DFT results

## Rb6AsP (space group P-6m2)
r2SCAN+rVV10 shifted to the HSE06 gap results
ordinary-ray index of refraction at a wavelength of 589 nm: 1.74
index of refraction along c at a wavelength of 589 nm: 2.89

## Hf2WMn3 (space group R-3m, No. 166)
r²SCAN results
⟨ε_2^inter⟩ (800–2500 nm): 34

## bixbyite indium oxide, Va_In–Mg_In
PBE0 results
trap level E_t − E_v (0/-1): 1.97 eV
trap level E_t − E_v (-1/-3): 2.93 eV

## YSeF (space group Cmcm)
r²SCAN results
r²SCAN energy gap without spin-orbit interaction: 2.84 eV